Calculated properties

Crystal	Space group	System	Functional	Longest Ba bond length in the first coordination shell [Å]	Perpendicular strain ε_⊥ along the (100) normal [%]
Ba4SSe3	Cmmm	-2.4% equibiaxial strain in (100)	r²SCAN	3.324	1.813